Calculated properties

At the r²SCAN level, Ba2PdCu3Sb4 (P-4m2) shows a ħω_p (intraband, unscreened) of 4.15 eV, a lowest of the three principal unscreened plasma energies of 2.52 eV, a first (lowest) plasmon energy of 12.26 eV, a solar absorptivity of the opaque material of 46 %, a light transmittance τ_v of a 10 nm layer of 44 % and a width of the hyperbolic region of 0.00 eV.

According to r2SCAN+rVV10, AlSnS2 (P3m1) has a ħω_p (intraband, unscreened) of 3.88 eV, a lowest of the three principal unscreened plasma energies of 1.64 eV, a first (lowest) plasmon energy of 18.11 eV, an onset of interband transitions of 0.73 eV and a solar absorptivity of the opaque material of 56 %.

According to r2SCAN+rVV10, Ge5SbTe4 (I4/mmm) has a ħω_p (intraband, unscreened) of 3.88 eV, a lowest of the three principal unscreened plasma energies of 3.04 eV, a first (lowest) plasmon energy of 5.69 eV, a plasmonic FOM (−Re ε/Im ε) at 633 nm of 1.1, a solar absorptivity of the opaque material of 20 % and a light transmittance τ_v of a 10 nm layer of 10 %.

According to r²SCAN, AlAu6Pd (Amm2) has a ħω_p (intraband, unscreened) of 5.99 eV, a lowest of the three principal unscreened plasma energies of 5.61 eV, a plasmonic FOM (−Re ε/Im ε) at 633 nm of 1.1, a solar absorptivity of the opaque material of 27 %, a light transmittance τ_v of a 10 nm layer of 38 % and a width of the hyperbolic region of 0.00 eV.

According to r²SCAN, CoTi2Zr (Pnma) has a ħω_p (intraband, unscreened) of 2.07 eV, a lowest of the three principal unscreened plasma energies of 1.60 eV, a first (lowest) plasmon energy of 15.98 eV, a solar absorptivity of the opaque material of 41 %, a light transmittance τ_v of a 10 nm layer of 16 % and a width of the hyperbolic region of 0.00 eV.

According to r²SCAN, La2YSnO (P4/mmm) has a ħω_p (intraband, unscreened) of 3.91 eV, a lowest of the three principal unscreened plasma energies of 3.79 eV, a first (lowest) plasmon energy of 12.90 eV, a solar absorptivity of the opaque material of 45 %, a light transmittance τ_v of a 10 nm layer of 35 % and a width of the hyperbolic region of 0.00 eV.

At the r2SCAN+rVV10 level, CoS (cobalt monosulfide) (P4/nmm) shows a ħω_p (intraband, unscreened) of 4.24 eV, a lowest of the three principal unscreened plasma energies of 0.81 eV, a first (lowest) plasmon energy of 4.44 eV, a width of the transparency window above the plasmon of 0.00 eV, a solar absorptivity of the opaque material of 53 % and a light transmittance τ_v of a 10 nm layer of 27 %.

At the r²SCAN level, TaNb2Mo (I4/mmm) shows a ħω_p (intraband, unscreened) of 7.52 eV, a lowest of the three principal unscreened plasma energies of 7.03 eV, a first (lowest) plasmon energy of 11.04 eV, a plasmonic FOM (−Re ε/Im ε) at 633 nm of 0.15, a solar absorptivity of the opaque material of 33 % and a light transmittance τ_v of a 10 nm layer of 21 %.